First-principles data

Crystal  Symmetry  System  Theory  Remark  H<sub>2</sub> dissociation final-state energy E<sub>FS</sub> (adjacent fragments, ML potential energies and geometries) [eV]
Rh5IrSe8  P2/m  (100) surface  PET-MAD, on structures that it relaxed and DFT didn't  on the Rh2IrSe4 side of (100), next to Ir and Rh  -0.77